Computed values

| Crystal | Space group | Functional | Remark | Result |
|---|---|---|---|---|
| Sr₂VAlO₅ | Ima2 | PBE+U | - | net moment per formula unit 0.00 μB |
| La4Sb2N | I4/mmm | r2SCAN+rVV10 | - | magnetic moment 1.95 μB per formula unit |
| Ba₂RhIr₂B₂ | C2/m | r²SCAN | - | total magnetic moment per formula unit 0.00 μB |
| ScMo₂Sn₆ | C222 | r²SCAN | - | net magnetic moment 0.00 μB/formula unit |
| Cr2Ni3Rh3 | Pmmm | r²SCAN | - | magnetic moment per formula unit 2.02 μB |
| ZrPtGe | F4̄3m | r²SCAN | - | magnetic moment 0.00 μB per formula unit |
| rock-salt SrTe | Fm-3m | r2SCAN+rVV10 | - | total spin moment 0.00 μB per formula unit |
| LiB₂F₇ | C2 | PBE | - | total spin moment 0.00 μB/formula unit |
| Mn₃BiN | P4̄m2 | r²SCAN | - | magnetic moment 0.00 μB/formula unit |
| PbCr₂GeO₆ | P4mm | rev-vdW-DF2 | another spin order may be lower | net moment 4.0 μB/formula unit |
| V2SnPt2S10 | Cm | r2SCAN+D3(BJ) | another spin order may be lower | total spin moment per formula unit 2.03 μB |
| LaMgCu₄ | F4̄3m | r²SCAN | - | total spin moment 0.00 μB/formula unit |
| HfTi3C4 | R-3m | r²SCAN | - | net moment per formula unit 0.00 μB |
| CrIr2Rh | P4/mmm | r²SCAN | another spin order may be lower | net moment per formula unit 1.48 μB |
| ThCl₂F₂ | Pnma | r2SCAN+rVV10 | - | net moment 0.00 μB per formula unit |
| Ag₅OF₅ | C2/m | r²SCAN | - | magnetic moment per formula unit 0.00 μB |
| AuCu3-type TmPt₃ | - | B3LYP | 4f moments left out | total magnetic moment 0.00 μB per formula unit |
| NaAmP2S6 | P-1 | r²SCAN | - | total magnetic moment 6.0 μB/formula unit |
| CuInTeS | Cc | r2SCAN+rVV10 | - | magnetic moment per formula unit 0.00 μB |
| ScZr₃Pd₄Pt₈ | I4/mmm | r²SCAN | - | magnetic moment 0.00 μB/formula unit |
| MoO₂(TeO₃) | P2₁ | r2SCAN+rVV10 | - | total spin moment 0.00 μB per formula unit |
| Ir₁₀CoNi | I4/mmm | AM05 | another spin order may be lower | total spin moment 1.98 μB per formula unit |
| KAlTe₂ | I4̄2d | r2SCAN+rVV10 | - | magnetic moment per formula unit 0.00 μB |
| CeMgOsSi | P4/nmm | r²SCAN | - | total spin moment per formula unit 0.00 μB |